Simulation summary

At the r²SCAN level, Sc2SiO5 (space group I41/amd) shows a formation energy of -3.51 eV per atom.